Simulation summary

We ran r2SCAN meta-GGA on TaNbSn4 (space group I4/mcm) and found that its DOS at E$_F$ is 0.43 per eV per atom. We ran r2SCAN meta-GGA on Ti$_6$Pt$_5$Zn (space group C2/m, #12) and found that its DOS at E$_F$ is 0.65 per eV per atom.